Computed values

crystal  symmetry  method  remark  result
Ga2AgAsSe2  I-4m2, #119  MACE-MPA-0 (machine-learned potential)  -  cell volume 303.1 Å³; number of atoms in the cell 12
alpha-quartz germanium dioxide  P3221, #154  GGA-PBE  -  cell volume 129.6 Å³; number of atoms in the cell 9; volume per atom 14.40 Å³
CuSiSO2  Pmc21, #26  HSE06+D3(BJ)  doubtful  cell volume (Z = 2) 137.9 Å³; volume per atom 13.79 Å³
Tl4V2O7  P63mc  r2SCAN+rVV10  -  cell volume 557.2 Å³; number of atoms in the cell 26
EuCdO2  P6322  PBE+U  -  cell volume (24 atoms) 448.6 Å³
Zn4Te3O  P-43m  OFR2  -  cell volume (8 atoms) 183.2 Å³; volume per atom 22.90 Å³
GaBeAsTe  P3m1, #156  r2SCAN+rVV10  -  cell volume 90.04 Å³; number of atoms in the cell 4; volume per atom 22.51 Å³
Pb4Te3Se  Pm-3m  DFT-LDA  -  cell volume 251.9 Å³; number of formula units Z 1